First-principles data

monoclinic Ba₂HgPSb (P2₁/m) was studied in DFT-PBEsol, where its G_Hill equals 15.63 GPa, its Young's modulus (Voigt–Reuss–Hill average) equals 40.06 GPa, its Poisson's ratio ν_H in the Hill approximation equals 0.281, its polycrystalline longitudinal sound velocity equals 2.907 km/s and its aggregate shear-wave velocity V_S equals 1.603 km/s. Within PET-OMAD-S (machine-learned potential), Cs4BiSb3N4 (Cm) is found to have a G_Hill of 3.54 GPa, a Young's modulus (Voigt–Reuss–Hill average) of 8.91 GPa, a highest phonon frequency at q = 0 for the cell used in the calculation of 2092 cm-1, a CsBiN–CsSbN mixing energy (C2/m endmembers as reference) of 0.324 meV/atom, a Poisson's ratio ν_H in the Hill approximation of 0.260 and a polycrystalline longitudinal sound velocity of 1.598 km/s.